Within HSE, WV3N4 (space group Cmm2) is found to have a cell volume V (Z = 2) of 139.9 Å³.
Within OFR2, PdHf₂N (space group #160) is found to have a cell volume V (hexagonal axes, Z = 3) of 178.0 Å³.
Within r²SCAN, KNaAlGaTe4 (space group I222) is found to have a cell volume V of 496.8 Å³, a number of formula units Z of 2 and a volume per atom of 31.05 Å³.
cubic perovskite BaNbO3 (space group Pm-3m) was studied in r²SCAN, where its cell volume V (5 atoms) equals 68.88 Å³.
GeO2 (space group C2/m) was studied in rigid-ion Morse (force field), where its cell volume V (Z = 24) equals 1726 Å³.
Within MACE-MPA-0 (machine-learned potential), Ga₆PdLa (space group #123) is found to have a cell volume V (8 atoms) of 158.0 Å³.
HfTaPdSb3 (space group I212121) was studied in LDA, where its cell volume V (24 atoms) equals 487.3 Å³.
Within r²SCAN, Ir3In2Al (space group P4/mmm) is found to have a cell volume V of 93.90 Å³ and a number of atoms in the cell of 6.
Ba₆P₃ICl₂ (space group #12) was studied in r2SCAN+rVV10, where its cell volume V equals 882.0 Å³ and its number of atoms in the cell equals 24.
Within r²SCAN, Na2MnSiO4 (space group Pc) is found to have a cell volume V (Z = 2) of 208.2 Å³.
Within HSE, orthorhombic Bi₂SiO₅ (space group #36) is found to have a cell volume V (32 atoms) of 451.2 Å³.
Within r²SCAN, W8Os2C7 (space group R-3m) is found to have a cell volume V (hexagonal axes, Z = 3) of 569.7 Å³ and a volume per atom of 11.17 Å³.